Computed values

| Compound | Space group | Functional | Result |
|---|---|---|---|
| Hf3Cu4 | I4/mmm | DFT-r2SCAN | Fermi-level DOS including spin-orbit effects 0.37 per eV per atom; cohesive energy E_c including the spin-orbit interaction 4.96 eV per atom |
| Na3Pu3SbSe8 | R-3m | r2SCAN+rVV10 | Fermi-level DOS including spin-orbit effects 0.65 per eV per atom |
| TaAgAu2 | R3m | DFT-r2SCAN | Fermi-level DOS including spin-orbit effects 0.43 per eV per atom |
| Ti2MnIr | Fm-3m | DFT-r2SCAN | Fermi-level DOS including spin-orbit effects 0.15 per eV per atom; cohesive energy E_c including the spin-orbit interaction 5.41 eV per atom |
| Pt7Cu | Fm-3m | DFT-r2SCAN | Fermi-level DOS including spin-orbit effects 1.24 per eV per atom; cohesive energy E_c including the spin-orbit interaction 5.07 eV per atom |
| Bi2Ta3S6 | P63/mcm | DFT-r2SCAN | Fermi-level DOS including spin-orbit effects 0.32 per eV per atom |
| YPdPtAl | P63mc | DFT-r2SCAN | Fermi-level DOS including spin-orbit effects 0.51 per eV per atom |
| W2SiP | P4mm | DFT-r2SCAN | Fermi-level DOS including spin-orbit effects 0.28 per eV per atom; cohesive energy E_c including the spin-orbit interaction 6.04 eV per atom |
| UNi4Al | F-43m | DFT-r2SCAN | Fermi-level DOS including spin-orbit effects 0.74 per eV per atom |
| Hf2TiPd4P4 | Pm | DFT-r2SCAN | Fermi-level DOS including spin-orbit effects 0.10 per eV per atom |
| MnZnSn4 | I4/mcm | DFT-r2SCAN | Fermi-level DOS including spin-orbit effects 0.49 per eV per atom |
| LaCuI | P-3m1 | r2SCAN+rVV10 | Fermi-level DOS including spin-orbit effects 0.53 per eV per atom |
| LaYIr2Ge4 | Immm | DFT-r2SCAN | Fermi-level DOS including spin-orbit effects 0.38 per eV per atom |
| Ca2PdBi2 | C2/m | r2SCAN+rVV10 | Fermi-level DOS including spin-orbit effects 0.41 per eV per atom |
| La5Au2In | I4/mcm | DFT-r2SCAN | Fermi-level DOS including spin-orbit effects 0.96 per eV per atom |
| PtGaSi | P4/nmm | DFT-r2SCAN | Fermi-level DOS including spin-orbit effects 0.30 per eV per atom |